Within hybrid DFT (HSE06), CuHg2GaSe3S (Cm) is found to have a me* of 0.07 m₀.

Within r2SCAN+D3(BJ), Na2CdSiSe4 (I-42m) (remark: doubtful) is found to have a me* of 0.43 m₀.

Zn2SrO3 (Immm, No. 71) was studied in TASK, where its me* equals 0.34 m₀.

Fe2Ca3O5Br2 (I4/mmm, No. 139) was studied in r2SCAN+U+rVV10, where its me* equals 27.00 m₀.

Within DFT-PBEsol, RuFrF6 (R-3, No. 148) (remark: doubtful) is found to have a me* of 5.22 m₀.

Within optB88-vdW, WPbBa2O6 (C2/m, No. 12) (remark: doubtful) is found to have a me* of 0.57 m₀.

FrCmSe2 (R-3m) was studied in r2SCAN+rVV10, where its me* equals 0.52 m₀.

TiPtSr2O6 (P2_1/c, No. 14) was studied in DFT (r2SCAN), where its me* equals 0.45 m₀.